{"formula": "Sc2MgH2", "sg": "I4/mmm", "xc": "r2SCAN", "colour CIELAB (L*)": 81, "colour CIELAB (a*)": -1, "colour CIELAB (b*)": 10, "colour CIELAB (C*)": 10}
{"formula": "MgCuGe", "sg": "I4/mmm", "xc": "r2SCAN", "colour CIELAB (L*)": 75, "colour CIELAB (a*)": 2, "colour CIELAB (b*)": 5, "colour CIELAB (C*)": 6}
{"formula": "ZrRh5Ga4", "sg": "P4/mmm", "xc": "r2SCAN", "colour CIELAB (L*)": 76, "colour CIELAB (a*)": 0.00, "colour CIELAB (b*)": 2, "colour CIELAB (C*)": 2}
{"formula": "Nb4Ir5In", "sg": "P4/mmm", "xc": "r2SCAN", "colour CIELAB (L*)": 81, "colour CIELAB (a*)": -4, "colour CIELAB (b*)": -2, "colour CIELAB (C*)": 4}
{"formula": "LaPdGa2Ge", "sg": "Imm2", "xc": "r2SCAN", "colour CIELAB (L*)": 79, "colour CIELAB (a*)": -1, "colour CIELAB (b*)": -1, "colour CIELAB (C*)": 1}
{"formula": "Y2AuAl2", "sg": "P4/mbm", "xc": "r2SCAN", "colour CIELAB (L*)": 75, "colour CIELAB (a*)": 4, "colour CIELAB (b*)": 0.00, "colour CIELAB (C*)": 4}
{"formula": "Ca4RhAg", "sg": "P4/mmm", "xc": "r2SCAN", "colour CIELAB (L*)": 82, "colour CIELAB (a*)": 6, "colour CIELAB (b*)": 5, "colour CIELAB (C*)": 8}
{"formula": "Hf4C2Sb", "sg": "Cmcm", "xc": "r2SCAN", "colour CIELAB (L*)": 71, "colour CIELAB (a*)": 6, "colour CIELAB (b*)": 4, "colour CIELAB (C*)": 7}
{"formula": "LiMn3Se2S4", "sg": "P-3m1", "xc": "r²SCAN+rVV10", "colour CIELAB (L*)": 69, "colour CIELAB (a*)": -2, "colour CIELAB (b*)": 4, "colour CIELAB (C*)": 5}
{"formula": "Au2Zn2Ga", "sg": "Pmmn", "xc": "r2SCAN", "colour CIELAB (L*)": 87, "colour CIELAB (a*)": 4, "colour CIELAB (b*)": 7, "colour CIELAB (C*)": 8}
{"formula": "Co2Ga5", "sg": "P63/mmc", "xc": "r2SCAN", "colour CIELAB (L*)": 75, "colour CIELAB (a*)": 2, "colour CIELAB (b*)": 2, "colour CIELAB (C*)": 3}
{"formula": "CsPb(CO3)2", "sg": "C2/c", "xc": "r2SCAN", "colour CIELAB (L*)": 40, "colour CIELAB (a*)": -8, "colour CIELAB (b*)": 7, "colour CIELAB (C*)": 11}